When CuAl3 (P-6m2, #187) is calculated with PBEsol, the cell volume (4 atoms) is 59.18 Å³ and the volume per atom is 14.80 Å³.
We ran r2SCAN on Rb2YScSeS3 (Pm, #6) and found that its cell volume (8 atoms) is 213.6 Å³.
We ran r2SCAN+D4 on MoONCl (P2_1/m, #11) and found that its cell volume (8 atoms) is 147.0 Å³.
When LiTl2AcCl6 (P2_1/c, #14) is calculated with r2SCAN+rVV10, the cell volume is 573.0 Å³ and the number of formula units Z is 2.
When RbNaLiCuTe2 (P-4m2, #115) is calculated with HSE06+D3, the cell volume (Z = 2) is 296.4 Å³ and the volume per atom is 24.70 Å³.
When Pu4As3P (Pm-3m) is calculated with rev-vdW-DF2, the cell volume is 191.2 Å³ and the number of formula units Z is 1.
When ErAuAl (F-43m, #216) is calculated with MACE-MPA-0 (machine-learned potential), the cell volume is 285.7 Å³, the number of formula units Z is 4 and the volume per atom is 23.81 Å³.
We ran PET-OMAD-S (machine-learned potential) on Zn4SO3 (P-43m, #215) and found that its cell volume (8 atoms) is 107.0 Å³ and its volume per atom is 13.38 Å³.
We ran PBE0 on In6S7 (P21/m) and found that its cell volume is 610.7 Å³ and its number of formula units Z is 2.
We ran MACE-MPA-0 (machine-learned potential) on LaCoGeN (P4/nmm, #129) and found that its cell volume (8 atoms) is 127.6 Å³.
We ran PBEsol on NbRhSb (F-43m) and found that its cell volume is 231.9 Å³ and its number of formula units Z is 4.
When vacancy-ordered double perovskite cesium hexabromostannate(IV) is calculated with PBEsol, the cell volume (36 atoms) is 1262 Å³.
When LaNiCu4 (Cmmm, #65) is calculated with r2SCAN, the cell volume is 181.3 Å³ and the number of formula units Z is 2.
When Pt2NiAg2Cu7 (Pmmm, #47) is calculated with EAM (force field), the cell volume (12 atoms) is 155.3 Å³.
When Ag5CuSn2 (Pm) is calculated with PBE, the cell volume is 151.2 Å³ and the number of formula units Z is 1.
We ran LDA on BaCd5 (P6/mmm) and found that its cell volume is 143.9 Å³, its number of atoms in the cell is 6 and its volume per atom is 23.98 Å³.
When ZrPdZnIn (Imm2) is calculated with HSE06, the cell volume is 142.6 Å³ and the number of formula units Z is 2.
We ran r2SCAN+D3(BJ) on 1T-hafnium(IV) selenide (P-3m1, #164) and found that its cell volume (Z = 1) is 75.69 Å³ and its volume per atom is 25.23 Å³.
When EuF3 (europic fluoride) (Pnma, #62) is calculated with PBE, the cell volume (16 atoms) is 211.5 Å³ and the volume per atom is 13.22 Å³.
When Zr2MnFeRu4 (I4/mmm, #139) is calculated with PBEsol, the cell volume (Z = 2) is 237.3 Å³.
We ran Stillinger-Weber (force field) on Zn4Te2SSe (P1, #1) and found that its cell volume is 598.3 Å³, its number of atoms in the cell is 24 and its volume per atom is 24.93 Å³.
We ran PET-MAD-S 1.6 (machine-learned potential) on InAlAsSb (Pmn21) and found that its cell volume is 230.8 Å³, its number of formula units Z is 2 and its volume per atom is 28.85 Å³.
We ran BEEF-vdW on 9R-barium ruthenium trioxide (R-3m, #166) and found that its cell volume (hexagonal axes, 45 atoms) is 642.5 Å³ and its volume per atom is 14.28 Å³.
We ran PBEsol on YRhPdIn (F-43m) and found that its cell volume is 290.8 Å³ and its number of atoms in the cell is 16.